Calculations on ZnNiF6 (R-3) with r²SCAN+U yield an energy spacing of the two uppermost valence bands of 0.00 eV.

With DFT-r2SCAN, we obtain for trigonal ordered ZrAs0.75P0.25 (#164) a Zr 4d PDOS at EF (states/eV/Zr atom) of 0.52, an As 4s PDOS at EF (states/eV/As atom) of 0.004, an As 4p PDOS at EF (states/eV/As atom) of 0.047 and a P 3p PDOS at EF (states/eV/P atom) of 0.033.

Calculations on cubic Ir2Y2O7 (#227) with DFT-r2SCAN (remark: the magnetic order is undecided) yield a maximum atomic magnetic moment μ_max of 0.50 μ_B, a μ0M of 0.18 T, a modulus of the electron spin polarization P(EF) of 90 % and a ferromagnetic stabilization energy relative to the lowest competing magnetic order of -2 meV per magnetic atom.

Calculations on monoclinic CuPd6La2 (#12) with DFT-r2SCAN yield an incompressibility of 118 GPa.

Calculations on a (100)-oriented surface of MgAgAs-type SnAuSc with DFT-r2SCAN yield an E_surf of 1.34 J m-2.

Calculations on TaNb3N4O4 (Cm) with DFT-PBEsol yield a speed of sound (shear waves, polycrystal) of 3.332 km s⁻¹ and a ΘD (elastic) of 470.6 K.

Calculations on tetragonal PdBa4P2 (#122) (absolute temperature 300 K) with r²SCAN+rVV10 yield a κ_lat (a axis) of 1.2 W/mK, a lattice thermal conductivity along the b axis of 1.2 W/mK and a κ_lat (c axis) of 1.4 W/mK.

With r²SCAN + SOC, we obtain for electrons in KB5O6(OH)4·2H2O (Aea2) a thermopower at 900 K for a doping level of 1e+18 cm⁻³ of -570 μV/K, a thermopower at 900 K for a doping level of 1e+19 cm⁻³ of -372 μV/K and a thermopower at 900 K for a doping level of 1e+20 cm⁻³ of -185 μV/K.

Calculations on AsOF (Cc) with r²SCAN+rVV10 yield a K/μ of 1.91, a longitudinal wave speed cL of 2.73 km s⁻¹, a transverse elastic wave velocity vt of 1.52 km s⁻¹, a Debye-averaged speed of sound of 1.69 km s⁻¹, a Debye temp. of 200 K and a κL,min of 0.51 W/mK.

Calculations on VSbO4 (I41md) with DFT-r2SCAN yield a single-axis rms displacement u_rms (V, 298 K) of 0.056 angstrom, a single-axis rms displacement u_rms (Sb, 298 K) of 0.051 angstrom and a single-axis rms displacement u_rms (O, 298 K) of 0.070 angstrom.

With DFT-HSE06, we obtain for Tl2HgPuCl6 (R3) a computed smallest direct band-gap energy Eg,dir of 1.70 eV.

Calculations on amorphous Al19.8Si16.8O63.4 with a learned potential yield a ρ of 2.543 g/cm^3, an atomic density (N) of 75.770 atoms/nm³ and an average cation coordination number of 4.184.